With DFT (r2SCAN), we obtain for SnCu₂Ca (space group P6₃/mmc) a mean atoms-in-molecules (AIM) charge on Ca of 1.42 e, a mean atoms-in-molecules (AIM) charge on Cu of -0.49 e and a mean atoms-in-molecules (AIM) charge on Sn of -0.43 e.